First-principles data

Task: estimate the r²SCAN+U result for Sr2Mo2O5N in No. 47.
Answer: shear modulus of elasticity 95.3 GPa, E-modulus 244 GPa, Poisson's ratio 0.28, ρ 6.00 g/cm3, incompressibility K 184 GPa and universal elastic anisotropy index 0.22

Task: estimate the r²SCAN+U result for Li4Mo3O8 in No. 5.
Answer: shear modulus of elasticity 29 GPa and E-modulus 78 GPa

Q: What does r2SCAN give for Cu2InS3 in Fdd2?
A: The shear modulus of elasticity is 25.8 GPa, the E-modulus is 69.8 GPa, the Poisson's ratio is 0.35, the ρ is 4.73 g/cm3, the incompressibility K is 78.1 GPa and the universal elastic anisotropy index is 1.2.

Q: What does r2SCAN give for CuAg5 in No. 129?
A: The shear modulus of elasticity is 29 GPa and the E-modulus is 79 GPa.

Task: estimate the r²SCAN+rVV10 result for TlAgO2 in No. 194.
Answer: shear modulus of elasticity 17 GPa and E-modulus 48 GPa

Q: What does r2SCAN give for HfTa2Co9 in No. 166?
A: The shear modulus of elasticity is 84 GPa and the E-modulus is 224 GPa.

Q: What does r2SCAN give for tristrontium diarsenate (Sr3(AsO4)2) in No. 166?
A: The shear modulus of elasticity is 44 GPa and the E-modulus is 115 GPa.

Q: What does r2SCAN give for HoCr6Ge6 in No. 38?
A: The shear modulus of elasticity is 81.5 GPa, the E-modulus is 186 GPa, the Poisson's ratio is 0.14, the ρ is 7.43 g/cm3, the incompressibility K is 81.5 GPa and the universal elastic anisotropy index is 0.22.

Task: estimate the r2SCAN result for Ti3VC4 in Cmmm.
Answer: shear modulus of elasticity 207 GPa and E-modulus 498 GPa

Q: What does r²SCAN+rVV10 give for GaNb4Te4Se4 in No. 216?
A: The shear modulus of elasticity is 27.9 GPa, the E-modulus is 72.5 GPa, the Poisson's ratio is 0.30, the ρ is 6.40 g/cm3, the incompressibility K is 60.9 GPa and the universal elastic anisotropy index is 0.01.

Task: estimate the r2SCAN result for NaBiO2 in No. 15.
Answer: shear modulus of elasticity 25 GPa and E-modulus 63 GPa

Task: estimate the r2SCAN result for HfNbCu2Sn4 in No. 99.
Answer: shear modulus of elasticity 52.0 GPa, E-modulus 135 GPa, Poisson's ratio 0.30, ρ 9.45 g/cm3, incompressibility K 112 GPa and universal elastic anisotropy index 0.30